Crystal  Space group  Method  Remark  Energy of formation [eV per atom]  measured
orthorhombic NaBBr4  No. 63  r2SCAN+rVV10  -  -0.93  -
orthorhombic BaAg2TiSe4  No. 40  DFT-r2SCAN  -  -1.11  -
tetragonal ordered Ba0.5Sr0.5O2  No. 123  DFT-HSE06  -  -1.88  -
hexagonal CoS  No. 186  DFT-r2SCAN  -  -0.49  CoS (P63/mmc): formation enthalpy -85 kJ/mol (298 K)
hexagonal Li10B8C  No. 187  DFT-r2SCAN  -  -0.20  -
K2RuF6  P-3m1  r2SCAN+rVV10  -  -2.63  -
Sillén-type BaBiO2Br  -  r2SCAN+rVV10  -  -2.19  -
AuAlBr4  R-3m  PBE+D3  -  -0.51  -
tetragonal MgRuO4  No. 109  DFT-r2SCAN  -  -1.57  -
rhombohedral BaPoO3  No. 167  DFT-HSE06  -  -1.76  -
tetragonal TaSiC2  No. 115  PET-OMAD-S (machine-learned potential)  -  0.03  -
Ba3Pb4Te5Se2  R-3m  r2SCAN+rVV10  -  -1.25  -
tetragonal ordered Hf0.75Zr0.25N  No. 123  DFT-r2SCAN  doubtful: it includes the strain energy of another functional's geometry  -1.98  -
trigonal Dy4MgBi5  No. 156  DFT-r2SCAN  -  -0.86  -
tetragonal KHoS2  No. 140  r2SCAN+rVV10  -  -1.91  -
rhombohedral ThNF  No. 166  r2SCAN+rVV10  -  -3.14  -
tetragonal ordered Cd0.25Zn0.75Te  No. 115  DFT-r2SCAN  -  -0.56  -
tetragonal CaRuGe  No. 129  DFT-r2SCAN  -  -0.60  -
cubic LuAcAg2  No. 225  DFT-r2SCAN  -  -0.20  -
tetragonal CuMoO4  No. 84  DFT-r2SCAN  -  -1.58  CuMoO4 (P-1): formation enthalpy -226.6 kcal/mol, or -1.638 eV/atom
AuAsTe  Pca21  DFT-r2SCAN  -  -0.05  -
rhombohedral Ga3Al4Si3As6  No. 160  DFT-r2SCAN  -  -0.38  -
trigonal Ag2NiO2  No. 164  DFT-r2SCAN  -  -0.63  -
MoGeSi  P4/nmm  DFT-r2SCAN  -  -0.27  -
Heusler Au2HfIn  -  DFT-r2SCAN  -  -0.45  -
hexagonal MnBe2  No. 194  DFT-PBE  -  -0.25  -
orthorhombic ordered Hg0.5Cd0.5Te  No. 55  r2SCAN+rVV10  -  -0.32  -
TaSbO4  C2/c  r2SCAN+rVV10  -  -2.46  -
WAl2  Fm-3m  DFT-HSE06  -  0.75  -
hexagonal Hf2NiAsP  No. 194  DFT-r2SCAN  -  -1.10  -
orthorhombic NaMgN  No. 62  DFT-r2SCAN  -  -0.40  -
tetragonal SbOBr  No. 129  vdW-DF3-opt2  -  -1.10  -